Computed values

DFT (r2SCAN) gives YbFeB4 (Cmmm, orthorhombic) a D_calc of 8.20 g cm⁻³, a ΔE vs. competing phases of -43 meV atom⁻¹, an E_coh of 5.78 eV/atom and a DOS at the Fermi level of 0.43 per eV per atom.